Simulation summary

We ran r²SCAN + SOC on trigonal Sr3ZnSb2O9 [P-3m1] and found that its undoped carriers of each sign (900 K) is 1.1e+16 per cm³.
We ran r²SCAN + SOC on orthorhombic CsLuCdTe3 [Cmcm] and found that its undoped carriers of each sign (900 K) is 3.2e+15 per cm³.
We ran r²SCAN + SOC on monoclinic Ba2Bi2S5 [C2/m] (remark: The undoped crystal's own electrons and holes change the coefficient by 10 μV/K or more up to 10¹⁸ per cm³ at 900 K, and the second set's often at heavier doping and lower temperature too. Those values hang on the gap, and on giving electrons and holes the same relaxation time. r2SCAN usually makes a gap too narrow. HSE06 gives these bands a gap of 1.28 eV) and found that its undoped carriers of each sign (600 K) is 3.6e+15 per cm³ and its undoped carriers of each sign (900 K) is 2.6e+17 per cm³.
We ran r²SCAN + SOC on B1 YBi (remark: The undoped crystal's own electrons and holes change the coefficient by 10 μV/K or more up to 10²¹ per cm³ at 300 K, up to 10²¹ at 600 K and up to 10²¹ at 900 K, and the second set's often at heavier doping and lower temperature too. Those values, of which some even have their sign reversed, hang on the overlap, and on giving electrons and holes the same relaxation time. r2SCAN can close a real gap. HSE06 gives these bands no gap) and found that its undoped carriers of each sign (300 K) is 6.1e+20 per cm³, its undoped carriers of each sign (600 K) is 6.2e+20 per cm³ and its undoped carriers of each sign (900 K) is 6.5e+20 per cm³.
We ran HSE06 + SOC on trigonal WMo2Te4Se2 [P3m1] and found that its undoped carriers of each sign (600 K) is 7.6e+16 per cm³ and its undoped carriers of each sign (900 K) is 1.4e+18 per cm³.
When cubic In7AlSb8 [F-43m] is calculated with HSE06 + SOC, the undoped carriers of each sign (300 K) is 7e+14 per cm³, the undoped carriers of each sign (600 K) is 9e+16 per cm³ and the undoped carriers of each sign (900 K) is 6.4e+17 per cm³.
When L12 LuAl3 is calculated with HSE06 + SOC, the undoped carriers of each sign (300 K) is 5.8e+21 per cm³, the undoped carriers of each sign (600 K) is 5.8e+21 per cm³ and the undoped carriers of each sign (900 K) is 5.8e+21 per cm³.
When monoclinic BaAgAuGeSe4 [C2] is calculated with r²SCAN + SOC (remark: The undoped crystal's own electrons and holes change the coefficient by 10 μV/K or more up to 10¹⁸ per cm³ at 600 K and up to 10¹⁹ at 900 K, and the second set's often at heavier doping and lower temperature too. Those values hang on the gap, and on giving electrons and holes the same relaxation time. r2SCAN usually makes a gap too narrow. HSE06 gives these bands a gap of 0.81 eV), the undoped carriers of each sign (300 K) is 5.3e+15 per cm³, the undoped carriers of each sign (600 K) is 6.2e+17 per cm³ and the undoped carriers of each sign (900 K) is 4.2e+18 per cm³.
When orthorhombic LaPS [Pnma] is calculated with HSE06 + SOC, the undoped carriers of each sign (600 K) is 6.5e+16 per cm³ and the undoped carriers of each sign (900 K) is 1.2e+18 per cm³.
When tetragonal SrAgSeF [P4/nmm] is calculated with r²SCAN + SOC, the undoped carriers of each sign (900 K) is 7.3e+15 per cm³.
We ran r²SCAN + SOC on hexagonal YNbN2 [P63/mmc] (remark: The undoped crystal's own electrons and holes change the coefficient by 10 μV/K or more up to 10¹⁸ per cm³ at 300 K, up to 10¹⁹ at 600 K and up to 10²⁰ at 900 K, and the second set's often at heavier doping and lower temperature too. Those values hang on the gap, and on giving electrons and holes the same relaxation time. r2SCAN usually makes a gap too narrow. HSE06 gives these bands a gap of 0.35 eV) and found that its undoped carriers of each sign (300 K) is 1.5e+18 per cm³, its undoped carriers of each sign (600 K) is 8.9e+18 per cm³ and its undoped carriers of each sign (900 K) is 2.3e+19 per cm³.
When monoclinic PtGeSe3 [C2/m] is calculated with r²SCAN + SOC (remark: The undoped crystal's own electrons and holes change the coefficient by 10 μV/K or more up to 10¹⁸ per cm³ at 900 K, and the second set's often at heavier doping and lower temperature too. Those values hang on the gap, and on giving electrons and holes the same relaxation time. r2SCAN usually makes a gap too narrow. HSE06 gives these bands a gap of 1.34 eV), the undoped carriers of each sign (600 K) is 1.5e+16 per cm³ and the undoped carriers of each sign (900 K) is 4.2e+17 per cm³.
We ran r²SCAN + SOC on AgInGeSe4 [I-4] and found that its undoped carriers of each sign (900 K) is 1.8e+16 per cm³.
When CuInSnS4 thiospinel [Imma] is calculated with HSE06 + SOC, the undoped carriers of each sign (900 K) is 6.4e+16 per cm³.
We ran HSE06 + SOC on orthorhombic Sr2ZnHfS5 [Cmc21] and found that its undoped carriers of each sign (900 K) is 6.7e+14 per cm³.
We ran HSE06 + SOC on Sr3Si2As4 [C2/c] and found that its undoped carriers of each sign (900 K) is 1.2e+16 per cm³.
When rhombohedral GaTe [R-3m] is calculated with HSE06 + SOC, the undoped carriers of each sign (600 K) is 2.4e+16 per cm³ and the undoped carriers of each sign (900 K) is 4.5e+17 per cm³.
We ran r²SCAN + SOC on tetragonal Cu2InGaSe4 [I-4] (remark: The undoped crystal's own electrons and holes change the coefficient by 10 μV/K or more up to 10¹⁹ per cm³ at 600 K and up to 10²⁰ at 900 K, and the second set's often at heavier doping and lower temperature too. Those values, of which some even have their sign reversed, hang on the gap, and on giving electrons and holes the same relaxation time. r2SCAN usually makes a gap too narrow. HSE06 gives these bands a gap of 1.03 eV) and found that its undoped carriers of each sign (300 K) is 1.5e+16 per cm³, its undoped carriers of each sign (600 K) is 7.7e+17 per cm³ and its undoped carriers of each sign (900 K) is 4e+18 per cm³.